Rb2Mn3Te4 in Ibam, No. 72 by r2SCAN+rVV10 => magnetic moment 0.00 μB/formula unit